Computed values

Compound & Symmetry & Case & Theory & Remark & Result \\
\hline
Ba$_4$UPu$_3$O$_{12}$ & P$\bar{1}$, #2 & - & r²SCAN+U & - & calculated band gap including spin-orbit coupling 0.44 eV \\
ScHf$_2$N$_2$ & Immm, #71 & in the ScTi$_2$N$_2$ lattice & DFT-PBEsol & - & DOS within ~0.2 eV of E$_F$ 0.505 states/eV per atom; Drude plasma energy ħω_p averaged over directions 4.454 eV; orientationally averaged ρλ figure of merit 12.41 10⁻¹⁶ Ω m² \\
Cu$_3$BiS$_4$ & P$\bar{4}$3m, #215 & - & SOGGA & without LO-TO splitting & maximum zone-center phonon frequency (no LO-TO splitting) 302 1/cm \\
Hg5O4Cl2 & Ibam & (130) surface, ending in Cl over HgO2, from the bulk band edges & hybrid DFT (HSE06) & - & surface IP 7.1 eV \\
CoPuF$_6$ & R$\bar{3}$, #148 & - & r²SCAN+U & - & calculated minimum vertical gap between the valence and conduction bands 1.32 eV; calculated band gap including spin-orbit coupling 1.47 eV \\
Cs3Nb2Cl9 & P63/mmc & - & r²SCAN+rVV10 & - & bulk-to-shear modulus ratio 1.76; v$_l$ 2.84 km/s; speed of sound (transverse waves) 1.62 km/s; average acoustic velocity 1.80 km/s; Debye temperature (Θ$_D$) 174 K; κ$_{min}$ 0.36 W m⁻¹ K⁻¹ \\
In5CN4 & I4/m & - & DFT (LDA) & doubtful: it includes the strain energy of another functional's geometry & ΔE$_f$ 0.3 eV atom⁻¹ \\
GeSi$_2$H & P$\bar{3}$m1, #164 & - & hybrid DFT (HSE06) & - & average volume per atom 20 Å³/atom \\